At the r2SCAN level, CaMgAg$_{2}$ (space group P4/mmm) shows an avg. Bader vol. (Ca) of 14.8 Å^3, an avg. Bader vol. (Mg) of 7.0 Å^3 and an avg. Bader vol. (Ag) of 32.2 Å^3.
At the r²SCAN+rVV10 level, Rb2Y2USe6 (space group C2/m) shows an avg. Bader vol. (Rb) of 29.2 Å^3, an avg. Bader vol. (Y) of 15.3 Å^3, an avg. Bader vol. (U) of 20.8 Å^3 and an avg. Bader vol. (Se) of 39.2 Å^3.
At the r²SCAN+rVV10 level, Cs$_{4}$PbO$_{3}$ (space group P2$_{1}$) shows an avg. Bader vol. (Cs) of 35.5 Å^3, an avg. Bader vol. (Pb) of 30.5 Å^3 and an avg. Bader vol. (O) of 18.5 Å^3.
According to r²SCAN+U, FrMnF$_{4}$·2H$_{2}$O (space group C2/c) has an avg. Bader vol. (Fr) of 40.1 Å^3, an avg. Bader vol. (Mn) of 7.8 Å^3, an avg. Bader vol. (O) of 18.6 Å^3, an avg. Bader vol. (H) of 1.7 Å^3 and an avg. Bader vol. (F) of 16.2 Å^3.
At the r²SCAN+U+rVV10 level, CsCo$_{2}$PdBr$_{8}$ (space group R-3) shows an avg. Bader vol. (Cs) of 38.1 Å^3, an avg. Bader vol. (Co) of 13.8 Å^3, an avg. Bader vol. (Pd) of 15.5 Å^3 and an avg. Bader vol. (Br) of 33.9 Å^3.
At the r2SCAN level, Pd$_{8}$AlSi$_{2}$ (space group C2/m) shows an avg. Bader vol. (Pd) of 16.7 Å^3, an avg. Bader vol. (Al) of 6.4 Å^3 and an avg. Bader vol. (Si) of 9.8 Å^3.
At the r²SCAN+rVV10 level, C$_{16}$H$_{10}$Fe$_{2}$N$_{2}$O$_{5}$S (space group P-1) shows an avg. Bader vol. (N) of 11.8 Å^3, an avg. Bader vol. (H) of 6.3 Å^3, an avg. Bader vol. (Fe) of 9.3 Å^3, an avg. Bader vol. (C) of 10.5 Å^3, an avg. Bader vol. (O) of 19.3 Å^3 and an avg. Bader vol. (S) of 22.7 Å^3.
At the r2SCAN level, NaSn2(PO4)3 (space group R-3) shows an avg. Bader vol. (Na) of 9.9 Å^3, an avg. Bader vol. (Sn) of 9.4 Å^3, an avg. Bader vol. (P) of 2.7 Å^3 and an avg. Bader vol. (O) of 16.6 Å^3.
At the r2SCAN level, YAl$_{2}$Ge$_{2}$ (space group P-3m1) shows an avg. Bader vol. (Y) of 16.6 Å^3, an avg. Bader vol. (Al) of 9.1 Å^3 and an avg. Bader vol. (Ge) of 34.3 Å^3.
According to r2SCAN, Mg2CuAl (space group P4mm) has an avg. Bader vol. (Mg) of 11.6 Å^3, an avg. Bader vol. (Cu) of 25.1 Å^3 and an avg. Bader vol. (Al) of 20.9 Å^3.
At the r2SCAN level, Lu$_{5}$Sn$_{3}$O (space group I4/mcm) shows an avg. Bader vol. (Lu) of 17.2 Å^3, an avg. Bader vol. (Sn) of 38.3 Å^3 and an avg. Bader vol. (O) of 13.3 Å^3.
According to r²SCAN+rVV10, Li2PbOsCl8 (space group P-1) has an avg. Bader vol. (Li) of 3.8 Å^3, an avg. Bader vol. (Pb) of 24.6 Å^3, an avg. Bader vol. (Os) of 13.8 Å^3 and an avg. Bader vol. (Cl) of 30.1 Å^3.
At the r²SCAN+rVV10 level, BaCaAu$_{4}$Bi$_{2}$ (space group R-3m) shows an avg. Bader vol. (Ba) of 25.3 Å^3, an avg. Bader vol. (Ca) of 12.5 Å^3, an avg. Bader vol. (Au) of 27.0 Å^3 and an avg. Bader vol. (Bi) of 27.0 Å^3.
According to r²SCAN+rVV10, Fr$_{2}$KInBi$_{2}$ (space group Ibam) has an avg. Bader vol. (Fr) of 50.7 Å^3, an avg. Bader vol. (K) of 23.1 Å^3, an avg. Bader vol. (In) of 28.0 Å^3 and an avg. Bader vol. (Bi) of 57.9 Å^3.
At the r²SCAN+rVV10 level, ZrSnF$_{6}$ (space group Cmme) shows an avg. Bader vol. (Zr) of 9.3 Å^3, an avg. Bader vol. (Sn) of 19.4 Å^3 and an avg. Bader vol. (F) of 13.5 Å^3.
At the r2SCAN level, V$_{2}$FeGa (space group F-43m) shows an avg. Bader vol. (V) of 11.4 Å^3, an avg. Bader vol. (Fe) of 14.3 Å^3 and an avg. Bader vol. (Ga) of 14.9 Å^3.